Simulation summary

compound & symmetry & method & result \\
\hline
C5HF4N & Pnma & r2SCAN + SOC & spin splitting ΔEVB 0.00 meV; valence-band spin-splitting coefficient α 0.00 eV Å; CB spin splitting 0.00 meV; linear spin-splitting coefficient of the conduction band 0.00 eV Å \\
CuAsS2 & Pnma & r2SCAN + SOC & spin splitting ΔEVB 0.00 meV; valence-band spin-splitting coefficient α 0.00 eV Å; CB spin splitting 0.00 meV; linear spin-splitting coefficient of the conduction band 0.00 eV Å \\
C4H4Li2O6 (dilithium tartrate) & #5 & r2SCAN + SOC & spin splitting ΔEVB 1 meV; CB spin splitting 0.00 meV \\
KCu2P & #141 & r2SCAN + SOC & spin splitting ΔEVB 0.00 meV; valence-band spin-splitting coefficient α 0.00 eV Å; CB spin splitting 0.00 meV; linear spin-splitting coefficient of the conduction band 0.00 eV Å \\
Cs(NH3)OH & #12 & r2SCAN + SOC & spin splitting ΔEVB 0.00 meV; valence-band spin-splitting coefficient α 0.00 eV Å; CB spin splitting 0.00 meV; linear spin-splitting coefficient of the conduction band 0.00 eV Å \\
RbNaPtS2 & #36 & r2SCAN + SOC & spin splitting ΔEVB 30 meV; CB spin splitting 21 meV \\
InNb(PO4)2(SO4) & #9 & r2SCAN + SOC & spin splitting ΔEVB 1 meV; CB spin splitting 0.00 meV \\
C32H26F10N2O4 & #2 & r2SCAN + SOC & spin splitting ΔEVB 0.00 meV; valence-band spin-splitting coefficient α 0.00 eV Å; CB spin splitting 0.00 meV; linear spin-splitting coefficient of the conduction band 0.00 eV Å \\
C10H15N3OS & #2 & r2SCAN + SOC & spin splitting ΔEVB 0.00 meV; valence-band spin-splitting coefficient α 0.00 eV Å; CB spin splitting 0.00 meV; linear spin-splitting coefficient of the conduction band 0.00 eV Å \\
C14H10F2O4S2 & #2 & r2SCAN + SOC & spin splitting ΔEVB 0.00 meV; valence-band spin-splitting coefficient α 0.00 eV Å; CB spin splitting 0.00 meV; linear spin-splitting coefficient of the conduction band 0.00 eV Å \\
Rb5AsSe4Cl2 & #38 & r2SCAN + SOC & spin splitting ΔEVB 3 meV; valence-band spin-splitting coefficient α 0.10 eV Å; CB spin splitting 0.00 meV \\
Rb2PoBr6 & #87 & r2SCAN + SOC & spin splitting ΔEVB 0.00 meV; valence-band spin-splitting coefficient α 0.00 eV Å; CB spin splitting 0.00 meV; linear spin-splitting coefficient of the conduction band 0.00 eV Å \\
Au4PbP10 & R3m & r2SCAN + SOC & spin splitting ΔEVB 10 meV; valence-band spin-splitting coefficient α 0.30 eV Å; CB spin splitting 0.00 meV \\
Ca2Ag3TaO6 & C2/m & r2SCAN + SOC & spin splitting ΔEVB 0.00 meV; valence-band spin-splitting coefficient α 0.00 eV Å; CB spin splitting 0.00 meV; linear spin-splitting coefficient of the conduction band 0.00 eV Å \\
C4H5ClN2O4 & #14 & r2SCAN + SOC & spin splitting ΔEVB 0.00 meV; valence-band spin-splitting coefficient α 0.00 eV Å; CB spin splitting 0.00 meV; linear spin-splitting coefficient of the conduction band 0.00 eV Å \\
LiNbO3 & P4mm & r2SCAN + SOC & spin splitting ΔEVB 0.00 meV; CB spin splitting 0.00 meV \\
LiAgBa2Br6 & #14 & r2SCAN + SOC & spin splitting ΔEVB 0.00 meV; valence-band spin-splitting coefficient α 0.00 eV Å; CB spin splitting 0.00 meV; linear spin-splitting coefficient of the conduction band 0.00 eV Å \\
FrMgI3 & #194 & r2SCAN + SOC & spin splitting ΔEVB 0.00 meV; valence-band spin-splitting coefficient α 0.00 eV Å; CB spin splitting 0.00 meV; linear spin-splitting coefficient of the conduction band 0.00 eV Å \\
ordered Cs1.5K0.5InBr3 & #12 & r2SCAN + SOC & spin splitting ΔEVB 0.00 meV; valence-band spin-splitting coefficient α 0.00 eV Å; CB spin splitting 0.00 meV; linear spin-splitting coefficient of the conduction band 0.00 eV Å \\
Zr2O3 (dizirconium trioxide) & #62 & r2SCAN + SOC & spin splitting ΔEVB 0.00 meV; valence-band spin-splitting coefficient α 0.00 eV Å; CB spin splitting 0.00 meV; linear spin-splitting coefficient of the conduction band 0.00 eV Å \\
KGe(CO3)(PO4) & #4 & r2SCAN + SOC & spin splitting ΔEVB 0.00 meV; CB spin splitting 0.00 meV \\
Na4CaP6O18 & C2/c & r2SCAN + SOC & spin splitting ΔEVB 0.00 meV; valence-band spin-splitting coefficient α 0.00 eV Å; CB spin splitting 0.00 meV; linear spin-splitting coefficient of the conduction band 0.00 eV Å \\
FrScF4 & #63 & r2SCAN + SOC & spin splitting ΔEVB 0.00 meV; valence-band spin-splitting coefficient α 0.00 eV Å; CB spin splitting 0.00 meV; linear spin-splitting coefficient of the conduction band 0.00 eV Å \\
Sc3GaO6 & #36 & r2SCAN + SOC & spin splitting ΔEVB 0.00 meV; CB spin splitting 2 meV \\